Computed values

We ran MACE-MPA-0 (machine-learned potential) on Hf7ZrV6Fe6W4 (R3m) and found that its unit-cell volume (hexagonal axes) is 1163 Å³ and its number of atoms in the cell is 72.

When Rb7Br9 (P2/m) is calculated with r2SCAN+rVV10, the unit-cell volume (Z = 1) is 646.2 Å³.

We ran optB88-vdW on Ta2RuSi2 (P4/mbm) and found that its unit-cell volume (10 atoms) is 152.6 Å³.

When Cs2NaRhCl4 (P4/mmm) is calculated with HSEsol, the unit-cell volume is 241.8 Å³ and the number of atoms in the cell is 8.

We ran N12 on TlHF2 (R-3m) and found that its unit-cell volume (hexagonal axes) is 235.1 Å³ and its number of atoms in the cell is 12.

When ScTiN2 (R-3m) is calculated with DFT-PBEsol, the unit-cell volume (hexagonal axes) is 121.0 Å³ and the number of atoms in the cell is 12.

We ran SevenNet-l3i5 (machine-learned potential) on Ba4Mg4As3PO2 (Amm2) and found that its unit-cell volume (Z = 2) is 686.0 Å³ and its volume per atom is 24.50 Å³.

We ran DFT-PBEsol on NaCl-type CaSe and found that its unit-cell volume (8 atoms) is 203.1 Å³.

When Fe3NiAs4 (P21/m) is calculated with DFT (r2SCAN), the unit-cell volume (Z = 4) is 451.2 Å³.

When Ru2P2Se (P21/c) is calculated with r2SCAN+rVV10, the unit-cell volume (Z = 8) is 612.4 Å³.

We ran r2SCAN+rVV10 on MoZn4In8Sn3Sb16 (P-4m2) and found that its unit-cell volume (Z = 1) is 1040 Å³.

We ran DFT-PBE on LiPt2 (Fd-3m) and found that its unit-cell volume (24 atoms) is 411.4 Å³.

When tetragonal KN3 (I4/mcm) is calculated with SG4, the unit-cell volume is 267.8 Å³, the number of formula units Z is 4 and the volume per atom is 16.74 Å³.

We ran DFT (r2SCAN) on NbSiC2 (R3m) and found that its unit-cell volume (hexagonal axes) is 147.6 Å³ and its number of formula units Z is 3.

When CoPt4Be3 (I4/mmm) is calculated with DFT (r2SCAN), the unit-cell volume (Z = 2) is 192.8 Å³.

We ran DFT (r2SCAN) on Zr4RuSi4 (C2/m) and found that its unit-cell volume (Z = 2) is 308.7 Å³.

When Ge2BiSbS5 (R3m) is calculated with rev-vdW-DF2, the unit-cell volume (hexagonal axes) is 633.1 Å³, the number of atoms in the cell is 27 and the volume per atom is 23.45 Å³.

When ScAlGa2N4 (Pm) is calculated with DFT-PBEsol, the unit-cell volume is 94.55 Å³ and the number of formula units Z is 1.

When Sn3Ge5 (P-43m) is calculated with DFT (LDA), the unit-cell volume (8 atoms) is 207.0 Å³.

We ran DFT-PBEsol on CeAg2P2 (P4/nmm) and found that its unit-cell volume (10 atoms) is 189.8 Å³.

When MnPt4CoNi3 (Imm2) is calculated with SevenNet-0 (machine-learned potential), the unit-cell volume is 239.6 Å³ and the number of formula units Z is 2.

When Cu3ZnInSnO6 (C2) is calculated with hybrid DFT (HSE06), the unit-cell volume is 309.6 Å³, the number of atoms in the cell is 24 and the volume per atom is 12.90 Å³.

When Ta4WGeB2 (I4/mcm) is calculated with DFT (r2SCAN), the unit-cell volume (Z = 4) is 443.5 Å³ and the volume per atom is 13.86 Å³.

We ran r2SCAN+U on Cs2NaNiF6 (C2/m) and found that its unit-cell volume (40 atoms) is 664.4 Å³ and its volume per atom is 16.61 Å³.

We ran r2SCAN+rVV10 on Cd5Ga2Se8 (I-4m2) and found that its unit-cell volume (30 atoms) is 807.6 Å³.

We ran MACE-MPA-0 (machine-learned potential) on VMoN2 (P-3m1) and found that its unit-cell volume is 152.4 Å³, its number of atoms in the cell is 16 and its volume per atom is 9.526 Å³.

We ran CHGNet 0.3.0 (machine-learned potential) on monoclinic WO3 (P21/c) (remark: doubtful) and found that its unit-cell volume (Z = 8) is 463.6 Å³.

We ran DFT (r2SCAN) on Ca2PdAu (Fm-3m) and found that its unit-cell volume is 361.1 Å³, its number of formula units Z is 4 and its volume per atom is 22.57 Å³.

When HfAsP (P4/nmm) is calculated with DFT (r2SCAN), the unit-cell volume (6 atoms) is 104.7 Å³ and the volume per atom is 17.45 Å³.

When cubic ScN is calculated with DFT-PBEsol, the unit-cell volume (8 atoms) is 89.47 Å³ and the volume per atom is 11.18 Å³.

When NbMoW2S4Se4 (P-6m2) is calculated with GFN1-xTB (tight binding), the unit-cell volume (Z = 1) is 212.3 Å³.

When TmFe6Au3Al (R-3c) is calculated with DFT-PBE, the unit-cell volume (hexagonal axes) is 1108 Å³ and the number of formula units Z is 6.